Calculated properties

TlHgRuCl6 in C2 | r²SCAN+rVV10 | convex hull distance ΔE_hull 47 meV/atom | cohesive energy E_c 2.86 eV atom⁻¹ | theoretical density 4.99 g cm⁻³ | ΔH_f (incl. SOC) -0.875 eV atom⁻¹
GdYO₂Br₂ in P4mm | r²SCAN+rVV10 | convex hull distance ΔE_hull 1 meV/atom | cohesive energy E_c 6.12 eV atom⁻¹ | theoretical density 5.99 g cm⁻³
Y₂Sc₄Se₉ in P3̄c1 | r²SCAN+rVV10 | convex hull distance ΔE_hull 52 meV/atom | cohesive energy E_c 5.32 eV atom⁻¹ | theoretical density 4.64 g cm⁻³
C₂₀H₁₈N₈NiS₄ in P1̄ | r²SCAN+rVV10 | convex hull distance ΔE_hull 283 meV/atom | cohesive energy E_c 4.87 eV atom⁻¹ | theoretical density 1.63 g cm⁻³
Ca₂CrN₃ in P1̄ | r2SCAN | convex hull distance ΔE_hull 0.0 meV/atom | cohesive energy E_c 4.82 eV atom⁻¹ | theoretical density 3.55 g cm⁻³
Ba₂OS in Pnma | r²SCAN+rVV10 | convex hull distance ΔE_hull 129 meV/atom | cohesive energy E_c 5.10 eV atom⁻¹ | theoretical density 4.51 g cm⁻³
K₂Co(NO₂)₂Cl₂ in P1̄ | r²SCAN+U | convex hull distance ΔE_hull 134 meV/atom | theoretical density 2.43 g cm⁻³
Ba₃Ir₂O₉ in R3̄c | r2SCAN | convex hull distance ΔE_hull 0.0 meV/atom | cohesive energy E_c 5.19 eV atom⁻¹ | theoretical density 7.65 g cm⁻³ | ΔH_f (incl. SOC) -1.921 eV atom⁻¹
NaCaYH₆ in P6̄ | r2SCAN | convex hull distance ΔE_hull 0.0 meV/atom | cohesive energy E_c 2.99 eV atom⁻¹ | theoretical density 2.58 g cm⁻³
C₉H₁₂O₃ in P1̄ | r²SCAN+rVV10 | convex hull distance ΔE_hull 144 meV/atom | cohesive energy E_c 4.75 eV atom⁻¹ | theoretical density 1.41 g cm⁻³
CeCuInS3 in Cmcm | r2SCAN | convex hull distance ΔE_hull 126 meV/atom | cohesive energy E_c 4.40 eV atom⁻¹ | theoretical density 4.81 g cm⁻³
Er₂CuGe₄O₁₂ in P1̄ | r²SCAN+U (remark: 4f levels left out) | convex hull distance ΔE_hull 23 meV/atom | theoretical density 5.92 g cm⁻³ | μ_net without 4f moments 1 μB per formula unit
CrTiSnO6 in P42nm | r²SCAN+U | convex hull distance ΔE_hull 67 meV/atom | theoretical density 5.44 g cm⁻³ | ΔH_f (incl. SOC) -2.380 eV atom⁻¹
C₁₀H₂₂MnN₄O₁₆P₄ in P1̄ | r²SCAN+U+rVV10 | convex hull distance ΔE_hull 195 meV/atom | theoretical density 2.02 g cm⁻³
Fr2Np3O8(TeO3)2 in P-1 | r²SCAN+U | convex hull distance ΔE_hull 1 meV/atom | theoretical density 6.43 g cm⁻³
ZnRu(NH3)4(NO)(OH)Cl4 in Cmc21 | r²SCAN+rVV10 | convex hull distance ΔE_hull 45 meV/atom | cohesive energy E_c 3.57 eV atom⁻¹ | theoretical density 2.42 g cm⁻³